Calculated properties

Formula & Space group & Functional & Result \\
\hline
Ir$_7$Ge$_2$Si$_2$ & P3m1 & r2SCAN meta-GGA & volume of the conventional unit cell (Z = 1) 167.1 Å³ \\
Be$_3$As$_2$ & P6$_3$/mmc & r2SCAN meta-GGA & volume of the conventional unit cell (Z = 2) 153.4 Å³ \\
AlSrBaGe & Amm2 & r2SCAN meta-GGA & volume of the conventional unit cell 268.6 Å³; number of atoms in the cell 8 \\
HgMgSe$_2$ & P6$_3$mc & DFT (PBE) & volume of the conventional unit cell (8 atoms) 230.3 Å³ \\
Fe$_3$ZnAg$_3$F$_{14}$ & R$\bar{3}$m & r2SCAN meta-GGA & volume of the conventional unit cell (hexagonal axes, Z = 3) 871.3 Å³ \\
As$_2$SeS & P1 & r2SCAN+rVV10 & volume of the conventional unit cell 307.0 Å³; number of atoms in the cell 12 \\
TiScGe & P4/nmm & r2SCAN meta-GGA & volume of the conventional unit cell 111.5 Å³; number of atoms in the cell 6 \\
Ba2SrHf2SnO9 & P-3m1 & r2SCAN meta-GGA & volume of the conventional unit cell (15 atoms) 212.8 Å³ \\
As$_3$Al$_5$N$_7$P & P3m1 & PET-OMAD-S (machine-learned potential) & volume of the conventional unit cell 227.6 Å³; number of atoms in the cell 16; volume per atom 14.23 Å³ \\
CoAgGe$_2$O$_6$ & C2/c & PBE+U & volume of the conventional unit cell (40 atoms) 497.2 Å³ \\
SnNb$_2$C MAX phase & - & r2SCAN, at 300 K with vibrations & volume of the conventional unit cell (8 atoms) 128.4 Å³ \\
Hf3Ti3CoSb2 & P-62m & DFT (PBEsol) & volume of the conventional unit cell (Z = 1) 166.8 Å³ \\